Simulation summary

DFT (PBEsol) gives tetragonal PbZnSe$_{2}$ (P-4m2) (lattice fixed to that of CdZnSe$_{2}$) a lowest optical phonon at the zone centre (negative if imaginary) of -46.12 cm⁻¹.

HSEsol gives zinc-blende beryllium telluride ((110) in-plane biaxial strain of +1.2%) a computed band gap of 2.48 eV. Experimentally, unstrained BeTe (zinc blende, F-43m) has a band gap of 2.8 eV (300 K, indirect, optical reflection).

DFT (PBE) gives rhombohedral cesium hexafluoroniobate (CsNbF$_{6}$) (R-3m) a computed band gap of 5.45 eV.

r2SCAN meta-GGA predicts that tetragonal ZrFe$_{2}$P$_{2}$ (I4/mmm) has a shear modulus of 134 GPa and a Young's modulus of 330 GPa.

r²SCAN+U+rVV10 predicts that Cs2CrBr4 (P4/mmm) has a largest atomic moment of 3.53 μB, a magnetisation of 0.00 T and a lead of parallel spins over the best other order of -7 meV per magnetic atom.

r2SCAN meta-GGA predicts that rhombohedral HfVMoC$_{2}$ (R3m) has a lowest optical phonon at the zone centre (negative if imaginary) of 113.0 cm⁻¹.

r2SCAN meta-GGA gives hexagonal Fe$_{6}$Si$_{2}$P (P-62m) a largest atomic moment of 2.46 μB, a magnetisation of 1.38 T, a size of the spin polarisation at Fermi level of 63 % and a lead of parallel spins over the best other order of 63 meV per magnetic atom.

LDA predicts that CN adsorbed on the Si-terminated 3C-SiC(111) surface has a grafting energy of 0.199 eV per site, an ionisation potential of 10.8 eV and an electron affinity of 9.49 eV.